Au₂InAl₃ [No. 115] by DFT-r2SCAN → real part of the dielectric function at 633 nm -3.2, imaginary part of the dielectric function at 633 nm 5.4
La2IrSn4 [Amm2] by DFT-r2SCAN → real part of the dielectric function at 633 nm 4.2, imaginary part of the dielectric function at 633 nm 18
Zr₂RhAu₆ [No. 12] by DFT-r2SCAN → real part of the dielectric function at 633 nm 5.0, imaginary part of the dielectric function at 633 nm 23
ZrRh2Zn [Fm-3m] by DFT-r2SCAN → real part of the dielectric function at 633 nm -4.1, imaginary part of the dielectric function at 633 nm 13